Simulation summary

Formula  Space group  Method  Result
NaHSe  P4/nmm  LDA  volume of the unit cell (Z = 2) 114.7 Å³
Bi2CaO4  C2/m  r2SCAN  volume of the unit cell 242.5 Å³; number of formula units Z 2
PtSbSe  P3m1  r2SCAN  volume of the unit cell 66.15 Å³; number of atoms in the cell 3
Mo2Ru2W  Fmm2  SevenNet-l3i5 (machine-learned potential)  volume of the unit cell (20 atoms) 302.7 Å³
AlRu  R-3m  PBEsol  volume of the unit cell (hexagonal axes) 79.08 Å³; number of formula units Z 3
Nb2PdS6  C2/m  r2SCAN+D3(BJ)  volume of the unit cell (18 atoms) 346.9 Å³
CoIrNiTa  Pmmm  SevenNet-l3i5 (machine-learned potential)  volume of the unit cell (4 atoms) 53.21 Å³; volume per atom 13.30 Å³
D023 Al3Hf  I4/mmm  MS2  volume of the unit cell (16 atoms) 268.0 Å³
Li2Mo2N4Zn  P63mc  r2SCAN  volume of the unit cell (18 atoms) 166.0 Å³
NaHSO4  P21/c  PBE  volume of the unit cell 349.8 Å³; number of formula units Z 4
Ca2HgSSe2  Cmc21  r2SCAN  volume of the unit cell (Z = 4) 712.2 Å³; volume per atom 29.68 Å³
Ge2SiSn  P31m  GFN1-xTB (tight binding)  volume of the unit cell 307.5 Å³; number of formula units Z 3
CaFe4Sb12  Im-3  LDA  volume of the unit cell (Z = 2) 725.9 Å³
La3O7  P21/m  r2SCAN  volume of the unit cell (Z = 4) 596.4 Å³
Ti3N2O3  Cmcm  r2SCAN  volume of the unit cell (32 atoms) 365.5 Å³
Br2Cd2F5Rb3  I4/mmm  PBEsol  volume of the unit cell (Z = 2) 515.0 Å³